Computed values

compound; space group; system; method; remark; result
monoclinic Au2BaO16S4; C2/m; -; r²SCAN; -; "unsigned quadrupole coupling constant (QCC) of S 8.06 MHz; highest-frequency S NQR line 4.41 MHz"
tetragonal CoNi6Zn intermetallic; P4/mmm; -; r²SCAN; -; "local magnetic moment on Co 2.10 μB; local magnetic moment on Zn -0.04 μB"
tetragonal RhPt12Sn3 intermetallic; P4/mmm; -; r²SCAN; -; net spin moment 0.21 Bohr magnetons per atom
monoclinic AsP3; Cm; -; r2SCAN+rVV10; -; "11 component of the elastic stiffness tensor in Voigt notation 32.5 GPa; 12 component of the elastic stiffness tensor in Voigt notation 13.7 GPa; 13 component of the elastic stiffness tensor in Voigt notation 33.5 GPa; 22 component of the elastic stiffness tensor in Voigt notation 165 GPa; 23 component of the elastic stiffness tensor in Voigt notation 17.7 GPa; 33 component of the elastic stiffness tensor in Voigt notation 98.2 GPa"
alpha-CdSO4; Pmn21; -; B3LYP; -; calculated band-gap energy 5.27 eV
triclinic C8H28Cu2N12O6S6; P-1; -; r2SCAN+rVV10; -; "Cu-site Vzz 1.63 ×10²¹ V/m²; ηQ(Cu) 0.68; unsigned quadrupole coupling constant (QCC) of Cu 8.65 MHz; highest-frequency Cu NQR line 4.65 MHz"
monoclinic TaV2Pd8 intermetallic; C2/m; -; r²SCAN; -; ρλ product along the least favorable axis 27.7 ×10⁻¹⁶ Ω m²
YPdCuSn2; I-4m2; -; r²SCAN; -; "electron occupation of the 4d subshell per yttrium atom 2.0; barycentre of the filled part of the Y 4d band referenced to the Fermi energy -2.07 eV; electron occupation of the 4d subshell per palladium atom 9.4; barycentre of the filled part of the Pd 4d band referenced to the Fermi energy -3.39 eV; electron occupation of the 3d subshell per copper atom 9.8; barycentre of the filled part of the Cu 3d band referenced to the Fermi energy -3.17 eV"
Y12Fe6Bi; Im-3; -; r²SCAN; -; "shear modulus G 24.1 GPa; Young's modulus of elasticity 62.7 GPa; ν 0.30; density ρ 5.56 g/cc; modulus of hydrostatic compression 52.8 GPa; universal elastic anisotropy (AU) 0.14"
monoclinic CsGeO2RbS; C2/m; -; r²SCAN; -; E(VB) − E(VB−1) 0.10 eV
monoclinic indium disilicate (In2Si2O7); C2/m; pressure: 10 GPa; GW (G0W0@HSE06); -; "calculated Eg^dir 6.252 eV; median energy of optical transitions 14.71 eV"
triclinic sodium orthotitanate (Na4TiO4); P-1; electrons; HSE06 + SOC; -; "Seebeck coefficient at 900 K and a carrier concentration of 1e+18 cm⁻³ -571 μV K⁻¹; Seebeck coefficient at 900 K and a carrier concentration of 1e+19 cm⁻³ -374 μV K⁻¹; Seebeck coefficient at 900 K and a carrier concentration of 1e+20 cm⁻³ -187 μV K⁻¹"
monoclinic copper(II) tetrafluoroborate (Cu(BF4)2); C2/m; -; r2SCAN+rVV10; -; "average self-force constant of Cu 231 N/m; average self-force constant of B 583 N/m; average self-force constant of F 234 N/m"
3R-MoTe2; R3m; -; r2SCAN+rVV10; -; "vibrational free energy at 50 K 29 meV atom⁻¹; vibrational free energy at 100 K 24 meV atom⁻¹; vibrational free energy at 200 K 4 meV atom⁻¹; vibrational free energy at 298 K -28 meV atom⁻¹; vibrational free energy at 600 K -167 meV atom⁻¹; vibrational free energy at 1000 K -412 meV atom⁻¹"
monoclinic silver indium tungstate (AgInW2O8); P2/c; silver antisite on the indium site; HSE; further charges may be stable; "transition level ε(1−/2−) measured from the VBM 1.13 eV; transition level ε(1−/2−) measured down from the CBM 2.39 eV"
monoclinic O8RuS2Tl; C2/m; -; r²SCAN; -; energy offset ΔE to the next same-spin valence band 0.26 eV